{"compound": "Ba6Pd2P", "space_group": "Pnnm", "method": "r²SCAN", "magnetic moment per atom [μB per atom]": 0.09}
{"compound": "C10H10Br2Cl4CuN2", "space_group": "C2/c", "method": "r2SCAN+rVV10 shifted to the HSE06 gap", "direct absorption edge (α = 1 μm⁻¹) [eV]": 3.09, "theoretical blueshift of the absorption onset from the bandgap [eV]": 0.10, "absorption coefficient at 589 nm from direct transitions [per μm]": 0.00, "ideal PCE at 0.5 μm absorber thickness (direct transitions only) [%]": 2.0}
{"compound": "BaCaPb", "space_group": "Pnma", "method": "r²SCAN", "single-axis rms displacement u_rms (Ba, 298 K) [Å]": 0.130, "single-axis rms displacement u_rms (Ca, 298 K) [Å]": 0.122, "single-axis rms displacement u_rms (Pb, 298 K) [Å]": 0.115}
{"compound": "Ni2PdPtGe2", "space_group": "P4mm", "method": "r²SCAN", "Ge 4s PDOS per atom integrated over occupied states": 1.4, "occupied Ge 4s band centre relative to EF [eV]": -10.15, "Ge 4p PDOS per atom integrated over occupied states": 2.9, "occupied Ge 4p band centre relative to EF [eV]": -4.95}
{"compound": "CsTlAg2Br4", "space_group": "I222", "method": "r2SCAN+rVV10", "volume [Å³/atom]": 33.5}
{"compound": "Rb4Np3HfS8", "space_group": "R-3m", "method": "r2SCAN+rVV10", "shortest Hf–S bond length [Å]": 2.62, "shortest Np–S bond length [Å]": 2.80, "shortest Rb–S bond length [Å]": 3.26}
{"compound": "BaPdRhGe2", "space_group": "F222", "system": "at 1 GPa", "method": "r²SCAN", "volume [Å³/atom]": 21.6}
{"compound": "K3Sc2PuS6", "space_group": "C2/m", "method": "r²SCAN", "ΔEf [eV per atom]": -2.01}
{"compound": "CsTa4Ru7Ge2As4", "space_group": "I-4m2", "method": "r2SCAN+rVV10", "volume [Å³/atom]": 18.7}
{"compound": "triclinic Ag2Mo2O7", "system": "Fe-for-Mo substitution (Fe_{Mo}), atomic position 2i: 0.33, 0.32, 0.75", "method": "r2SCAN with HSE06 band edges", "emission FWHM at 300 K for hole capture in charge state -2 [eV]": 0.52}
{"compound": "SrGa2Te2Se2", "space_group": "Cccm", "system": "at 600 K", "method": "r2SCAN+rVV10", "median phonon group velocity (heat-carrying modes, minimum-κ direction) [km s⁻¹]": 1.3, "median relaxation time of heat-carrying phonons along the lowest-κ direction [ps]": 5.2}
{"compound": "SrCa2(PO4)2", "space_group": "R-3m", "method": "G0W0 with spin-orbit coupling", "theoretical band gap [eV]": 8.74}
{"compound": "ZrTi6Sb6", "space_group": "P6/mmm", "method": "r²SCAN", "average Bader volume of Zr [Å^3]": 17.0, "average Bader volume of Ti [Å^3]": 12.2, "average Bader volume of Sb [Å^3]": 28.3}
{"compound": "CaNi2Ge2", "space_group": "I4/mmm", "method": "r²SCAN", "remark": "metallic, and in good metals electrons carry most of the heat", "κel at 300 K from the Wiedemann–Franz relation [W/(m K)]": 41, "K/G": 2.16, "longitudinal acoustic velocity [km s⁻¹]": 5.06, "shear-wave speed cs [km s⁻¹]": 2.71, "Debye-averaged speed of sound [km s⁻¹]": 3.02, "Debye temperature θD [K]": 355, "κph,min [W/(m K)]": 0.90}
{"compound": "AlMoO3", "space_group": "P2_1/m", "system": "neutral missing Mo atom (V_{Mo}), under molybdenum-rich conditions", "method": "r2SCAN+U", "Δμ_tot [μ_B]": 4}
{"compound": "AgAlSn", "space_group": "F-43m", "method": "GGA-PBEsol", "lowest q = 0 optical phonon frequency ν_opt (minus sign if imaginary) [cm-1]": 147.5, "electron mean free path (EMFP) at 300 K [nm]": 8.254}